Calculated properties

Crystal & Space group & Method & Result \\
\hline
ZnO (zinc monoxide) & - & rigid-ion Morse (force field) & unit cell volume (Z = 2) 46.52 Å³; volume per atom 11.63 Å³ \\
Co$_2$KSe$_3$ & P2$_1$/m, no. 11 & DFT-r2SCAN & volume of the unit cell (12 atoms) 264.2 Å³ \\
Ga$_2$Ca$_2$Se$_5$ & P$\bar{3}$m1, no. 164 & rev-vdW-DF2 & cell volume V (Z = 1) 236.0 Å³ \\
IrB (iridium monoboride) & I4$_1$md, no. 109 & rev-vdW-DF2 & unit cell volume 85.20 Å³; number of atoms in the cell 8 \\
CuAu$_2$ & P$\bar{3}$m1, no. 164 & DFT-PBEsol & volume of the conventional unit cell 45.96 Å³; number of atoms in the cell 3 \\
MnAs (manganese monoarsenide) & Pnma, no. 62 & MACE-MPA-0 (machine-learned potential) & volume of the conventional unit cell (Z = 4) 117.0 Å³ \\
ordered Mg$_{0.5}$Zn$_{0.5}$O & Cm, no. 8 & DFT (LDA) & unit cell volume (16 atoms) 181.4 Å³ \\
ε-Hf$_3$N$_2$ & - & vdW-DF3-opt1 & volume of the unit cell (hexagonal axes, Z = 3) 204.5 Å³ \\
rutile-type manganous fluoride & - & DFT-PBE & volume of the conventional unit cell (Z = 2) 80.94 Å³ \\
TcRaO$_3$ & P6$_3$/mmc, no. 194 & DFT-r2SCAN & cell volume 289.4 Å³; number of formula units Z 4 \\
orthorhombic cadmium metatitanate & Pnma, no. 62 & DFT-PBEsol & unit cell volume 218.1 Å³; number of atoms in the cell 20 \\
RhV$_2$C & P6$_3$/mmc, no. 194 & DFT-r2SCAN & unit-cell volume 90.88 Å³; number of atoms in the cell 8 \\